TiNb2S4 in Pnnm (double counting: fixed, bands: pbesol, kelvin: 600) was studied in PBEsol+DMFT at 600 K with a fixed double counting, where its magnetic-ion contribution to the states at the poorer edge of the DMFT gap (0 if there is no gap or a wide band sets it) equals 0.00 %.

Sr7LaSc2V6O24 in C2/m (double counting: following, bands: r2scan, kelvin: 600) was studied in r2SCAN+DMFT at 600 K, where its magnetic-ion contribution to the states at the poorer edge of the DMFT gap (0 if there is no gap or a wide band sets it) equals 0.00 %.

O<sub>6</sub>SnV<sub>2</sub> in P-31m, No. 162 (double counting: fixed, bands: pbesol, kelvin: 600) was studied in PBEsol+DMFT at 600 K with a fixed double counting, where its magnetic-ion contribution to the states at the poorer edge of the DMFT gap (0 if there is no gap or a wide band sets it) equals 0.00 %.

Within PBEsol+DMFT at 600 K with a fixed double counting, G-phase Co<sub>16</sub>Si<sub>7</sub>Zr<sub>6</sub> is found to have a magnetic-ion contribution to the states at the poorer edge of the DMFT gap (0 if there is no gap or a wide band sets it) of 0.00 %.

BBeMn<sub>6</sub>Nb<sub>6</sub>Si<sub>4</sub> in P-62m, No. 189 (double counting: fixed, bands: pbesol, kelvin: 600) was studied in PBEsol+DMFT at 600 K with a fixed double counting, where its magnetic-ion contribution to the states at the poorer edge of the DMFT gap (0 if there is no gap or a wide band sets it) equals 0.00 %.

AlCMn<sub>2</sub> in P6<sub>3</sub>/mmc, No. 194 was studied in PBEsol+DMFT at 600 K with a fixed double counting, where its magnetic-ion contribution to the states at the poorer edge of the DMFT gap (0 if there is no gap or a wide band sets it) equals 0.00 %.

Within r2SCAN+DMFT at 600 K with a fixed double counting, TiFe6Ge6 in P6/mmm is found to have a magnetic-ion contribution to the states at the poorer edge of the DMFT gap (0 if there is no gap or a wide band sets it) of 0.00 % and a mean persistent Fe moment (DMFT) of 1.12 μ_B.

copper metastannate (CuSnO<sub>3</sub>) in Cc, No. 9 (double counting: following, bands: r2scan, kelvin: 600) was studied in r2SCAN+DMFT at 600 K, where its magnetic-ion contribution to the states at the poorer edge of the DMFT gap (0 if there is no gap or a wide band sets it) equals 0.00 %.

Ni<sub>2</sub>Pd<sub>11</sub>Sr<sub>5</sub> in R-3m, No. 166 (u: 5.1, double counting: fixed, bands: r2scan, kelvin: 600) was studied in r2SCAN+DMFT at 600 K with U = 5.1 eV and a fixed double counting, where its magnetic-ion contribution to the states at the poorer edge of the DMFT gap (0 if there is no gap or a wide band sets it) equals 0.00 %.

Co12Ni10PtB6 in Fm-3m (double counting: fixed, bands: pbesol, kelvin: 600) was studied in PBEsol+DMFT at 600 K with a fixed double counting, where its magnetic-ion contribution to the states at the poorer edge of the DMFT gap (0 if there is no gap or a wide band sets it) equals 0.00 %.

Within PBEsol+DMFT at 600 K with a fixed double counting, Co<sub>3</sub>Mn<sub>2</sub>Si in Cmmm, No. 65 is found to have a magnetic-ion contribution to the states at the poorer edge of the DMFT gap (0 if there is no gap or a wide band sets it) of 0.00 % and a mean persistent Mn moment (DMFT) of 3.36 μ_B.

Within PBEsol+DMFT at 600 K with a fixed double counting, Ti2Mn4Al3 in I4/mmm (double counting: fixed, bands: pbesol, kelvin: 600) is found to have a magnetic-ion contribution to the states at the poorer edge of the DMFT gap (0 if there is no gap or a wide band sets it) of 0.00 % and a mean persistent Mn moment (DMFT) of 1.65 μ_B.

Within r2SCAN+DMFT at 600 K with a fixed double counting, Mn<sub>9</sub>N<sub>16</sub>Si<sub>7</sub> in P-4, No. 81 (double counting: fixed, bands: r2scan, kelvin: 600) is found to have a magnetic-ion contribution to the states at the poorer edge of the DMFT gap (0 if there is no gap or a wide band sets it) of 0.00 % and a mean persistent Mn moment (DMFT) of 4.14 μ_B.

B<sub>2</sub>Fe<sub>5</sub>Si in I4/mcm, No. 140 (u: 6.6, j: 1.05, double counting: fixed, kelvin: 600) was studied in r2SCAN+DMFT at 600 K with U = 6.6 eV, J = 1.05 eV and a fixed double counting, where its magnetic-ion contribution to the states at the poorer edge of the DMFT gap (0 if there is no gap or a wide band sets it) equals 0.00 %.

Cr2MnC in Pnma (double counting: fixed, bands: pbesol, kelvin: 600) was studied in PBEsol+DMFT at 600 K with a fixed double counting, where its magnetic-ion contribution to the states at the poorer edge of the DMFT gap (0 if there is no gap or a wide band sets it) equals 0.00 %.

Mn2TiTe4 in C2/m was studied in PBEsol+DMFT at 600 K with a fixed double counting, where its magnetic-ion contribution to the states at the poorer edge of the DMFT gap (0 if there is no gap or a wide band sets it) equals 0.00 % and its mean persistent Mn moment (DMFT) equals 4.04 μ_B.

Cr<sub>2</sub>GaTi in Fm-3m, No. 225 (double counting: fixed, bands: pbesol, kelvin: 600) was studied in PBEsol+DMFT at 600 K with a fixed double counting, where its magnetic-ion contribution to the states at the poorer edge of the DMFT gap (0 if there is no gap or a wide band sets it) equals 0.00 %.

Within r2SCAN+DMFT at 600 K with a fixed double counting, Fe<sub>5</sub>Ga<sub>3</sub>Ge<sub>2</sub> in P4/mmm, No. 123 (double counting: fixed, bands: r2scan, kelvin: 600) is found to have a magnetic-ion contribution to the states at the poorer edge of the DMFT gap (0 if there is no gap or a wide band sets it) of 0.00 % and a mean persistent Fe moment (DMFT) of 1.82 μ_B.

Within r2SCAN+DMFT at 600 K with a fixed double counting, FeMoSi in Pnma, No. 62 (double counting: fixed, bands: r2scan, kelvin: 600) is found to have a magnetic-ion contribution to the states at the poorer edge of the DMFT gap (0 if there is no gap or a wide band sets it) of 0.00 %.

Within PBEsol+DMFT at 600 K with a fixed double counting, Sr2La2Fe8Ge3Si5 in P4mm (double counting: fixed, bands: pbesol, kelvin: 600) is found to have a magnetic-ion contribution to the states at the poorer edge of the DMFT gap (0 if there is no gap or a wide band sets it) of 0.00 %.

Mn<sub>3</sub>OTi<sub>3</sub> in Fd-3m, No. 227 (double counting: fixed, bands: pbesol, kelvin: 600) was studied in PBEsol+DMFT at 600 K with a fixed double counting, where its magnetic-ion contribution to the states at the poorer edge of the DMFT gap (0 if there is no gap or a wide band sets it) equals 0.00 %.

Fe<sub>6</sub>Ge<sub>4</sub>Li in R-3m, No. 166 (u: 5.6, double counting: fixed, bands: pbesol, kelvin: 600) was studied in PBEsol+DMFT at 600 K with U = 5.6 eV and a fixed double counting, where its magnetic-ion contribution to the states at the poorer edge of the DMFT gap (0 if there is no gap or a wide band sets it) equals 0.00 %.

Co<sub>3</sub>Ru<sub>4</sub>Ta in Im-3m, No. 229 (double counting: fixed, bands: r2scan, kelvin: 300) was studied in r2SCAN+DMFT at 300 K with a fixed double counting, where its magnetic-ion contribution to the states at the poorer edge of the DMFT gap (0 if there is no gap or a wide band sets it) equals 0.00 %.

Hf12Zr3CrC16 in Im-3m (double counting: fixed, bands: r2scan, kelvin: 600) was studied in r2SCAN+DMFT at 600 K with a fixed double counting, where its magnetic-ion contribution to the states at the poorer edge of the DMFT gap (0 if there is no gap or a wide band sets it) equals 0.00 %.

B<sub>2</sub>Ca<sub>3</sub>Ni<sub>7</sub> in R-3m, No. 166 was studied in PBEsol+DMFT at 600 K with a fixed double counting, where its magnetic-ion contribution to the states at the poorer edge of the DMFT gap (0 if there is no gap or a wide band sets it) equals 0.00 %.

Within PBEsol+DMFT at 600 K with a fixed double counting, NbFeB in P-62m is found to have a magnetic-ion contribution to the states at the poorer edge of the DMFT gap (0 if there is no gap or a wide band sets it) of 0.00 %.

CuZrTiS4 in Imma was studied in PBEsol+DMFT at 600 K with a fixed double counting, where its magnetic-ion contribution to the states at the poorer edge of the DMFT gap (0 if there is no gap or a wide band sets it) equals 0.00 %.

FeLa<sub>2</sub>NiSi<sub>2</sub> in P4/nmm, No. 129 (double counting: fixed, kelvin: 600) was studied in PBEsol+DMFT at 600 K with a fixed double counting, where its magnetic-ion contribution to the states at the poorer edge of the DMFT gap (0 if there is no gap or a wide band sets it) equals 0.00 %.

Fe5B3 in I4/mcm was studied in r2SCAN+DMFT at 600 K with a fixed double counting, where its magnetic-ion contribution to the states at the poorer edge of the DMFT gap (0 if there is no gap or a wide band sets it) equals 0.00 %.

Within PBEsol+DMFT at 600 K with a fixed double counting, LuRu in Pm-3m, No. 221 (double counting: fixed, kelvin: 600) is found to have a magnetic-ion contribution to the states at the poorer edge of the DMFT gap (0 if there is no gap or a wide band sets it) of 0.00 %.

Within r2SCAN+DMFT at 600 K, CuLiMg<sub>5</sub>NiO<sub>8</sub> in Immm, No. 71 (double counting: following, bands: r2scan, kelvin: 600) is found to have a magnetic-ion contribution to the states at the poorer edge of the DMFT gap (0 if there is no gap or a wide band sets it) of 32 %.

Within r2SCAN+DMFT at 600 K with U = 6.4 eV and a fixed double counting, MnGe in P213 (u: 6.4, double counting: fixed, bands: r2scan, kelvin: 600) is found to have a magnetic-ion contribution to the states at the poorer edge of the DMFT gap (0 if there is no gap or a wide band sets it) of 0.00 %.